Calculated properties

1. Sr3LaCo2O8 (Cm, no. 8): r2SCAN+U E_above_hull 0.0 meV atom⁻¹, density ρ 5.92 g/cc
2. TiVAs2 (P-3m1, no. 164): r2SCAN bulk resistivity times mean free path along the axis where the product is largest 30.5 ×10⁻¹⁶ Ω m²